compound & symmetry & method & magnetization allowing for noncollinear spins [T] & net magnetization per magnetic atom after relaxation of the spin directions [μ_B] \\
\hline
Mg2FeO3(OH)2 & P6_3/mmc, No. 194 & r2SCAN+rVV10 & 0.00 & 0.00 \\